Computed values

Calculations on Pt4Co4Ga in #139 with PBEsol+DMFT yield an electronic specific heat coefficient of 215.19 mJ/(mol K²).